First-principles data

Crystal & Symmetry & System & Theory & Band gap from the valence band maximum to the conduction band edge near k = (0.18, 0.18, 0) [eV] \\
\hline
MoₓW₁₋ₓS₂ (x = 0.897) & R3m & chemically disordered alloy & HSE & 1.51 \\